Calculated properties

[r2SCAN] Ag2Sc2ZrS6 (P-31m): mean on site force constant (Ag) = 27 N/m, mean on site force constant (Sc) = 135 N/m, mean on site force constant (Zr) = 157 N/m, mean on site force constant (S) = 114 N/m
[r2SCAN+rVV10] C7H7KO6S (P-1): mean on site force constant (K) = 42 N/m, mean on site force constant (H) = 240 N/m, mean on site force constant (C) = 792 N/m, mean on site force constant (O) = 441 N/m, mean on site force constant (S) = 1173 N/m
[r2SCAN+U] calcite-type vanadium borate: mean on site force constant (V) = 315 N/m, mean on site force constant (B) = 595 N/m, mean on site force constant (O) = 343 N/m